Calculated properties

According to PBE0, monoclinic LaVI5O16 in P21/c has a calculated band gap of 4.52 eV.

According to SevenNet-0 (machine-learned potential), orthorhombic Mn2CoAl2B2 in Cmmm (remark: doubtful: it relaxed to a cell whose proportions differ from the given one's by over 8%) has a lowest optical-branch frequency at the BZ center (negative for an imaginary mode) of 79.88 1/cm.

At the r²SCAN level, tetragonal AgAu7Sn2Sb2 in I4/mmm shows a volume of 22.7 Å³/atom.

At the HSE06 + spin-orbit coupling level, electrons in Ba2Ti4O9F2 in C2/m shows a thermoelectric power at room temperature and a carrier density of 1e+18 cm⁻³ of -684 μV/K, a thermoelectric power at room temperature and a carrier density of 1e+19 cm⁻³ of -485 μV/K, a thermoelectric power at room temperature and a carrier density of 1e+20 cm⁻³ of -286 μV/K and a thermoelectric power at room temperature and a carrier density of 1e+21 cm⁻³ of -84 μV/K.